First-principles data

| Crystal | Space group | Theory | Remark | Result |
|---|---|---|---|---|
| BaAgGa3 | I4mm | optB88-vdW | - | cell volume V 240.1 Å³; number of atoms in the cell 10 |
| hexagonal Os4B5 | P63/mmc | r²SCAN | - | cell volume V (36 atoms) 355.7 Å³ |
| defect chalcopyrite CdGa2Se4 | I-4 | optB86b-vdW | - | cell volume V 361.5 Å³; number of atoms in the cell 14 |
| CrB-type ZrNi | - | r²SCAN | - | cell volume V (8 atoms) 132.3 Å³ |
| cubic ZrSeTe | F-43m | r²SCAN | doubtful: two programs disagree under PBEsol | cell volume V (48 atoms) 1437 Å³ |
| rhombohedral MgGa2Se4 | R-3m | r2SCAN+rVV10 | - | cell volume V (hexagonal axes, 21 atoms) 504.2 Å³ |
| Hf2Br3Cl3 | Cm | r2SCAN+rVV10 | - | cell volume V 436.2 Å³; number of formula units Z 2; volume per atom 27.26 Å³ |
| tetragonal GeO | P4/nmm | DFT-LDA | - | cell volume V (Z = 2) 52.12 Å³ |
| tetragonal TiTa | P4/mmm | DFT-LDA | - | cell volume V 33.44 Å³; number of formula units Z 1; volume per atom 16.72 Å³ |
| Ga4SbBi3 | P-43m | PET-MAD-S 1.6 (machine-learned potential) | - | cell volume V 250.7 Å³; number of formula units Z 1; volume per atom 31.34 Å³ |
| CeIr2B2C | I4/mmm | r²SCAN | - | cell volume V (Z = 2) 152.5 Å³ |
| VGeO4 | I41md | r²SCAN | - | cell volume V 229.1 Å³; number of atoms in the cell 24 |
| tetragonal Fe3CoPt4 | P4/mmm | GGA-PBEsol | - | cell volume V (8 atoms) 106.3 Å³; volume per atom 13.28 Å³ |
| CaLa2Hg3 | P4/mmm | PET-OMAD-S (machine-learned potential) | - | cell volume V 164.4 Å³; number of atoms in the cell 6; volume per atom 27.39 Å³ |
| tetragonal YTaGa | P4/nmm | BEEF-vdW | - | cell volume V 131.7 Å³; number of atoms in the cell 6; volume per atom 21.95 Å³ |
| CaSb2Te4 | R-3m | r²SCAN | - | cell volume V (hexagonal axes, Z = 3) 715.9 Å³; volume per atom 34.09 Å³ |
| tetragonal Mn3O4 | I41/amd | BLYP | - | cell volume V (Z = 4) 328.7 Å³ |
| Ba2LuVO6 | Fm-3m | r2SCAN+rVV10 | - | cell volume V (Z = 4) 542.4 Å³ |
| monoclinic SrPuO2I | P21/m | r2SCAN+rVV10 | - | cell volume V 242.3 Å³; number of atoms in the cell 10 |
| orthorhombic Li4CoO4 | Cmcm | GGA-PBE | - | cell volume V (36 atoms) 358.6 Å³; volume per atom 9.960 Å³ |
| InScAl2O6 | Cm | r²SCAN | - | cell volume V 199.7 Å³; number of atoms in the cell 20 |
| rhombohedral BaGeF6 | R-3m | SevenNet-l3i5 (machine-learned potential) | - | cell volume V (hexagonal axes) 350.3 Å³; number of atoms in the cell 24 |
| tetragonal BaLaNiO4 | I4mm | HSE | - | cell volume V 190.6 Å³; number of atoms in the cell 14; volume per atom 13.61 Å³ |
| tetragonal LuMgPb | I4/mmm | r²SCAN | - | cell volume V 302.0 Å³; number of atoms in the cell 12 |